Calculated properties

defect spinel Zn<sub>2</sub>Ti<sub>3</sub>O<sub>8</sub>, dysprosium on the zinc site | r2SCAN with HSE06 band edges (remark: further charges may be stable) | number of unpaired electrons outside 4f shells in charge state +1: 0.00 | number of unpaired electrons outside 4f shells in charge state 0: 1
Ca<sub>4</sub>AsPO (I4mm), neodymium on the calcium site, site 2a at 0 0 0.35 | r2SCAN with HSE06 band edges | number of unpaired electrons outside 4f shells in charge state +1: 0.00 | number of unpaired electrons outside 4f shells in charge state 0: 1
Cs<sub>3</sub>Pr<sub>2</sub>PmS<sub>6</sub> (C2/m), praseodymium vacancy | r2SCAN+rVV10 with HSE06 band edges (remark: further charges may be stable) | number of unpaired electrons outside 4f shells in charge state +3: 0.00 | number of unpaired electrons outside 4f shells in charge state +1: 0.00 | number of unpaired electrons outside 4f shells in charge state -1: 0.00 | number of unpaired electrons outside 4f shells in charge state -2: 1 | number of unpaired electrons outside 4f shells in charge state -3: 0.00
tetragonal KBH<sub>4</sub>, dysprosium on the potassium site | r2SCAN with HSE06 band edges | number of unpaired electrons outside 4f shells in charge state +2: 0.00 | number of unpaired electrons outside 4f shells in charge state +1: 1 | number of unpaired electrons outside 4f shells in charge state 0: 2
LiTbSe<sub>2</sub> (R-3m), zirconium on the terbium site | r2SCAN with HSE06 band edges (remark: further charges may be stable) | number of unpaired electrons outside 4f shells in charge state +1: 0.00 | number of unpaired electrons outside 4f shells in charge state 0: 1
AcCl<sub>3</sub> (P6<sub>3</sub>/m), dysprosium on the actinium site | r2SCAN+rVV10 with HSE06 band edges | number of unpaired electrons outside 4f shells in charge state +1: 1 | number of unpaired electrons outside 4f shells in charge state 0: 0.00 | number of unpaired electrons outside 4f shells in charge state -1: 1
Al<sub>4</sub>C<sub>2</sub>SeS (I-4), holmium on the aluminum site | r2SCAN with HSE06 band edges | number of unpaired electrons outside 4f shells in charge state +2: 0.00 | number of unpaired electrons outside 4f shells in charge state +1: 1 | number of unpaired electrons outside 4f shells in charge state 0: 0.00